First-principles data

r²SCAN with HSE06 band edges predicts that a Cl atom occupying an O lattice site in zircon-type LuO4V (remark: further charges may be stable) has a transition level above valence band (+1/0) of 3.29 eV and a transition level below conduction band (+1/0) of 1.19 eV.
HSE06 hybrid DFT predicts that a C atom occupying an As lattice site in orthorhombic AsPSiZn (I212121) has a transition level above valence band (0/-1) of 0.04 eV and a transition level below conduction band (0/-1) of 1.78 eV.
HSE06 hybrid DFT gives Te vacancy in Al2SiTe (I-42d) a transition level above valence band (+2/0) of 0.70 eV and a transition level below conduction band (+2/0) of 0.88 eV.
DD-RSH-CAM gives F vacancy in LiTiF5 (C2/c) (site 8f at 0.03 0.26 0.46) (remark: further charges may be stable) a transition level above valence band (+1/0) of 6.90 eV and a transition level below conduction band (+1/0) of 3.90 eV.